Simulation summary

Task: estimate the HSE06 with spin–orbit coupling result for Ca2GaGeP [P2_1/m].
Answer: electrical conductivity per relaxation time σ/τ of the undoped material at 300 K 0.0046 ×10¹⁸ per Ω m s, electrical conductivity per relaxation time σ/τ of the undoped material at 600 K 0.33 ×10¹⁸ per Ω m s and electrical conductivity per relaxation time σ/τ of the undoped material at 900 K 1.6 ×10¹⁸ per Ω m s

Q: What does HSE06 with spin–orbit coupling give for AgAsPtS2 [Cmc2_1]?
A: The electrical conductivity per relaxation time σ/τ of the undoped material at 600 K is 0.0062 ×10¹⁸ per Ω m s and the electrical conductivity per relaxation time σ/τ of the undoped material at 900 K is 0.11 ×10¹⁸ per Ω m s.

Q: What does HSE06 with spin–orbit coupling give for LaPdP [P63/mmc]?
A: The a-axis electrical conductivity per relaxation time σ/τ of the undoped material at 300 K is 76 ×10¹⁸ per Ω m s, the a-axis electrical conductivity per relaxation time σ/τ of the undoped material at 600 K is 78 ×10¹⁸ per Ω m s, the a-axis electrical conductivity per relaxation time σ/τ of the undoped material at 900 K is 82 ×10¹⁸ per Ω m s, the undoped conductivity σ along lattice vector c divided by scattering time τ at 300 K is 18 ×10¹⁸ per Ω m s, the undoped conductivity σ along lattice vector c divided by scattering time τ at 600 K is 19 ×10¹⁸ per Ω m s and the undoped conductivity σ along lattice vector c divided by scattering time τ at 900 K is 21 ×10¹⁸ per Ω m s.

Task: estimate the r²SCAN with spin–orbit coupling result for Cu2ZnSiSe2S2 [Fmm2].
Answer: a-axis electrical conductivity per relaxation time σ/τ of the undoped material at 900 K 0.0052 ×10¹⁸ per Ω m s, ratio of b-axis electrical conductivity to relaxation time at 900 K without doping 0.0042 ×10¹⁸ per Ω m s and undoped conductivity σ along lattice vector c divided by scattering time τ at 900 K 0.0035 ×10¹⁸ per Ω m s